DFT results

1. Zr4Mg3 (I4/mmm, #139): DFT (r2SCAN) energy above the ground-state hull 4 meV/atom, cohesive energy per atom 4.00 eV atom⁻¹, density of states at the Fermi level 0.66 per eV per atom, Sommerfeld constant without mass enhancement 10.85 mJ/(mol K²), calculated density 4.49 g/cm³